{"formula": "tetragonal AgRh2La2", "sg": "P4/mbm, tetragonal", "xc": "r2SCAN meta-GGA", "unscreened plasma frequency [eV]": 3.28, "rms Fermi velocity ⟨v_F²⟩^(1/2) [×10⁵ m/s]": 4.01, "product of electrical resistivity ρ and carrier mean free path λ [×10⁻¹⁶ Ω m²]": 19.6, "minimum plasma frequency [eV]": 3.18, "largest principal value of ω_p [eV]": 3.48, "ρλ product along the best axis [×10⁻¹⁶ Ω m²]": 17.0}
{"formula": "orthorhombic Ga3PtCa", "sg": "Cmcm, orthorhombic", "xc": "r2SCAN meta-GGA", "unscreened plasma frequency [eV]": 4.23, "rms Fermi velocity ⟨v_F²⟩^(1/2) [×10⁵ m/s]": 7.30, "product of electrical resistivity ρ and carrier mean free path λ [×10⁻¹⁶ Ω m²]": 21.0, "minimum plasma frequency [eV]": 3.86, "largest principal value of ω_p [eV]": 4.44, "ρλ product along the best axis [×10⁻¹⁶ Ω m²]": 19.3}
{"formula": "tetragonal Ir2MnTi", "sg": "P4/mmm, tetragonal", "xc": "r2SCAN meta-GGA", "unscreened plasma frequency [eV]": 4.00, "rms Fermi velocity ⟨v_F²⟩^(1/2) [×10⁵ m/s]": 5.39, "product of electrical resistivity ρ and carrier mean free path λ [×10⁻¹⁶ Ω m²]": 17.5, "minimum plasma frequency [eV]": 3.45, "largest principal value of ω_p [eV]": 4.92, "ρλ product along the best axis [×10⁻¹⁶ Ω m²]": 11.8}
{"formula": "orthorhombic Ru3FeV4", "sg": "Pmmm, orthorhombic", "xc": "r2SCAN meta-GGA", "unscreened plasma frequency [eV]": 4.55, "rms Fermi velocity ⟨v_F²⟩^(1/2) [×10⁵ m/s]": 3.25, "product of electrical resistivity ρ and carrier mean free path λ [×10⁻¹⁶ Ω m²]": 8.41, "minimum plasma frequency [eV]": 3.87, "largest principal value of ω_p [eV]": 4.89, "ρλ product along the best axis [×10⁻¹⁶ Ω m²]": 7.29}
{"formula": "monoclinic NiSrBa", "sg": "C2/m, monoclinic", "xc": "r2SCAN+rVV10", "unscreened plasma frequency [eV]": 1.13, "rms Fermi velocity ⟨v_F²⟩^(1/2) [×10⁵ m/s]": 1.68, "product of electrical resistivity ρ and carrier mean free path λ [×10⁻¹⁶ Ω m²]": 74.8, "minimum plasma frequency [eV]": 0.94, "largest principal value of ω_p [eV]": 1.30, "ρλ product along the best axis [×10⁻¹⁶ Ω m²]": 63.8}
{"formula": "orthorhombic In3IrSr", "sg": "Imma, orthorhombic", "xc": "r2SCAN meta-GGA", "unscreened plasma frequency [eV]": 2.07, "rms Fermi velocity ⟨v_F²⟩^(1/2) [×10⁵ m/s]": 3.87, "product of electrical resistivity ρ and carrier mean free path λ [×10⁻¹⁶ Ω m²]": 47.2, "minimum plasma frequency [eV]": 1.96, "largest principal value of ω_p [eV]": 2.29, "ρλ product along the best axis [×10⁻¹⁶ Ω m²]": 38.4}
{"formula": "Zr2AuGa", "sg": "P4/mmm", "xc": "r2SCAN meta-GGA", "unscreened plasma frequency [eV]": 4.93, "rms Fermi velocity ⟨v_F²⟩^(1/2) [×10⁵ m/s]": 4.51, "product of electrical resistivity ρ and carrier mean free path λ [×10⁻¹⁶ Ω m²]": 10.1, "minimum plasma frequency [eV]": 3.54, "largest principal value of ω_p [eV]": 5.49, "ρλ product along the best axis [×10⁻¹⁶ Ω m²]": 7.82}
{"formula": "ZrNi2Ge2", "sg": "P4/nmm", "xc": "r2SCAN meta-GGA", "unscreened plasma frequency [eV]": 3.90, "rms Fermi velocity ⟨v_F²⟩^(1/2) [×10⁵ m/s]": 4.67, "product of electrical resistivity ρ and carrier mean free path λ [×10⁻¹⁶ Ω m²]": 16.1, "minimum plasma frequency [eV]": 3.64, "largest principal value of ω_p [eV]": 4.02, "ρλ product along the best axis [×10⁻¹⁶ Ω m²]": 14.4}
{"formula": "tetragonal Mg3Ba5", "sg": "P4/mmm, tetragonal", "xc": "r2SCAN meta-GGA", "unscreened plasma frequency [eV]": 2.60, "rms Fermi velocity ⟨v_F²⟩^(1/2) [×10⁵ m/s]": 3.81, "product of electrical resistivity ρ and carrier mean free path λ [×10⁻¹⁶ Ω m²]": 29.7, "minimum plasma frequency [eV]": 1.20, "largest principal value of ω_p [eV]": 3.07, "ρλ product along the best axis [×10⁻¹⁶ Ω m²]": 21.7}
{"formula": "orthorhombic In2Zr3Hf3", "sg": "Pmmm, orthorhombic", "xc": "r2SCAN meta-GGA", "unscreened plasma frequency [eV]": 3.39, "rms Fermi velocity ⟨v_F²⟩^(1/2) [×10⁵ m/s]": 3.64, "product of electrical resistivity ρ and carrier mean free path λ [×10⁻¹⁶ Ω m²]": 16.1, "minimum plasma frequency [eV]": 3.25, "largest principal value of ω_p [eV]": 3.51, "ρλ product along the best axis [×10⁻¹⁶ Ω m²]": 15.3}
{"formula": "Y4PdAl3", "sg": "P4/mmm", "xc": "r2SCAN meta-GGA", "unscreened plasma frequency [eV]": 3.12, "rms Fermi velocity ⟨v_F²⟩^(1/2) [×10⁵ m/s]": 5.02, "product of electrical resistivity ρ and carrier mean free path λ [×10⁻¹⁶ Ω m²]": 26.3, "minimum plasma frequency [eV]": 2.28, "largest principal value of ω_p [eV]": 3.47, "ρλ product along the best axis [×10⁻¹⁶ Ω m²]": 21.6}
{"formula": "tetragonal Zn2Pt4TiMg", "sg": "P4/mmm, tetragonal", "xc": "r2SCAN meta-GGA", "unscreened plasma frequency [eV]": 5.19, "rms Fermi velocity ⟨v_F²⟩^(1/2) [×10⁵ m/s]": 6.68, "product of electrical resistivity ρ and carrier mean free path λ [×10⁻¹⁶ Ω m²]": 12.7, "minimum plasma frequency [eV]": 1.91, "largest principal value of ω_p [eV]": 6.21, "ρλ product along the best axis [×10⁻¹⁶ Ω m²]": 9.07}
{"formula": "χ-phase Re24Zr5", "xc": "r2SCAN meta-GGA", "unscreened plasma frequency [eV]": 1.77, "rms Fermi velocity ⟨v_F²⟩^(1/2) [×10⁵ m/s]": 1.55, "product of electrical resistivity ρ and carrier mean free path λ [×10⁻¹⁶ Ω m²]": 26.2}
{"formula": "MnFe4", "sg": "Fmmm", "xc": "r2SCAN meta-GGA", "unscreened plasma frequency [eV]": 4.06, "rms Fermi velocity ⟨v_F²⟩^(1/2) [×10⁵ m/s]": 3.16, "product of electrical resistivity ρ and carrier mean free path λ [×10⁻¹⁶ Ω m²]": 11.4, "minimum plasma frequency [eV]": 1.35, "largest principal value of ω_p [eV]": 4.89, "ρλ product along the best axis [×10⁻¹⁶ Ω m²]": 7.21}
{"formula": "tetragonal Ni4Mg3Sc", "sg": "P4/mmm, tetragonal", "xc": "r2SCAN meta-GGA", "unscreened plasma frequency [eV]": 5.01, "rms Fermi velocity ⟨v_F²⟩^(1/2) [×10⁵ m/s]": 5.72, "product of electrical resistivity ρ and carrier mean free path λ [×10⁻¹⁶ Ω m²]": 12.3, "minimum plasma frequency [eV]": 4.93, "largest principal value of ω_p [eV]": 5.16, "ρλ product along the best axis [×10⁻¹⁶ Ω m²]": 12.2}
{"formula": "hexagonal Ga5PdSc3", "sg": "P-62m, hexagonal", "xc": "r2SCAN meta-GGA", "unscreened plasma frequency [eV]": 2.59, "rms Fermi velocity ⟨v_F²⟩^(1/2) [×10⁵ m/s]": 4.18, "product of electrical resistivity ρ and carrier mean free path λ [×10⁻¹⁶ Ω m²]": 32.1, "minimum plasma frequency [eV]": 2.32, "largest principal value of ω_p [eV]": 3.07, "ρλ product along the best axis [×10⁻¹⁶ Ω m²]": 22.2}
{"formula": "orthorhombic InSr2As2", "sg": "Cmc21, orthorhombic", "xc": "r2SCAN+rVV10", "unscreened plasma frequency [eV]": 2.04, "rms Fermi velocity ⟨v_F²⟩^(1/2) [×10⁵ m/s]": 4.57, "product of electrical resistivity ρ and carrier mean free path λ [×10⁻¹⁶ Ω m²]": 57.4, "minimum plasma frequency [eV]": 1.04, "largest principal value of ω_p [eV]": 3.12, "ρλ product along the best axis [×10⁻¹⁶ Ω m²]": 26.4}
{"formula": "monoclinic ZnAg5Li6", "sg": "C2/m, monoclinic", "xc": "r2SCAN meta-GGA", "unscreened plasma frequency [eV]": 6.84, "rms Fermi velocity ⟨v_F²⟩^(1/2) [×10⁵ m/s]": 9.89, "product of electrical resistivity ρ and carrier mean free path λ [×10⁻¹⁶ Ω m²]": 10.9, "minimum plasma frequency [eV]": 6.47, "largest principal value of ω_p [eV]": 7.35, "ρλ product along the best axis [×10⁻¹⁶ Ω m²]": 9.60}
{"formula": "monoclinic In3Ba2Ge", "sg": "Cm, monoclinic", "xc": "r2SCAN meta-GGA", "unscreened plasma frequency [eV]": 2.51, "rms Fermi velocity ⟨v_F²⟩^(1/2) [×10⁵ m/s]": 4.44, "product of electrical resistivity ρ and carrier mean free path λ [×10⁻¹⁶ Ω m²]": 36.2, "minimum plasma frequency [eV]": 1.85, "largest principal value of ω_p [eV]": 3.11, "ρλ product along the best axis [×10⁻¹⁶ Ω m²]": 25.3}
{"formula": "orthorhombic Fe5B6", "sg": "Cmmm, orthorhombic", "xc": "r2SCAN meta-GGA", "unscreened plasma frequency [eV]": 4.04, "rms Fermi velocity ⟨v_F²⟩^(1/2) [×10⁵ m/s]": 3.23, "product of electrical resistivity ρ and carrier mean free path λ [×10⁻¹⁶ Ω m²]": 10.7, "minimum plasma frequency [eV]": 2.19, "largest principal value of ω_p [eV]": 4.72, "ρλ product along the best axis [×10⁻¹⁶ Ω m²]": 7.65}
{"formula": "Sc2HfIr3Ge3", "sg": "Amm2", "xc": "r2SCAN meta-GGA", "unscreened plasma frequency [eV]": 3.98, "rms Fermi velocity ⟨v_F²⟩^(1/2) [×10⁵ m/s]": 5.09, "product of electrical resistivity ρ and carrier mean free path λ [×10⁻¹⁶ Ω m²]": 17.8, "minimum plasma frequency [eV]": 1.85, "largest principal value of ω_p [eV]": 6.35, "ρλ product along the best axis [×10⁻¹⁶ Ω m²]": 7.90}
{"formula": "orthorhombic CoVB2", "sg": "Pnma, orthorhombic", "xc": "r2SCAN meta-GGA", "unscreened plasma frequency [eV]": 2.10, "rms Fermi velocity ⟨v_F²⟩^(1/2) [×10⁵ m/s]": 1.57, "product of electrical resistivity ρ and carrier mean free path λ [×10⁻¹⁶ Ω m²]": 19.1, "minimum plasma frequency [eV]": 1.77, "largest principal value of ω_p [eV]": 2.33, "ρλ product along the best axis [×10⁻¹⁶ Ω m²]": 15.7}
{"formula": "cubic AlPtFe2", "sg": "F-43m, cubic", "xc": "r2SCAN meta-GGA", "unscreened plasma frequency [eV]": 5.86, "rms Fermi velocity ⟨v_F²⟩^(1/2) [×10⁵ m/s]": 6.07, "product of electrical resistivity ρ and carrier mean free path λ [×10⁻¹⁶ Ω m²]": 11.4, "degree of transport spin polarisation [%]": 87}
{"formula": "Pd2AuAl2", "sg": "Cmc21", "xc": "r2SCAN meta-GGA", "unscreened plasma frequency [eV]": 5.58, "rms Fermi velocity ⟨v_F²⟩^(1/2) [×10⁵ m/s]": 7.60, "product of electrical resistivity ρ and carrier mean free path λ [×10⁻¹⁶ Ω m²]": 12.7, "minimum plasma frequency [eV]": 4.74, "largest principal value of ω_p [eV]": 6.26, "ρλ product along the best axis [×10⁻¹⁶ Ω m²]": 10.6}